LiMgVF7 (C2, #5), element: Li / r2SCAN+U / average lithium binding energy Eb: 5.29 eV/atom / V_avg for 100% Li extraction: 5.29 V / ΔV/V0 on Li insertion (V0 = volume of the Li-free host): -3.0 % / ΔE vs. competing phases (all Li extracted): 66 meV per atom / V_avg for complete Li removal: 5.29 V